{"compound": "Cd2SeTe", "space_group": "P-4m2", "method": "DFT (PBEsol)", "unit cell volume [Å³]": 124.6, "number of formula units Z": 1, "volume per atom [Å³]": 31.15}
{"compound": "rock-salt KI", "method": "PET-OMAD-S (machine-learned potential)", "cell volume V [Å³]": 343.9, "number of atoms in the cell": 8, "volume per atom [Å³]": 42.99}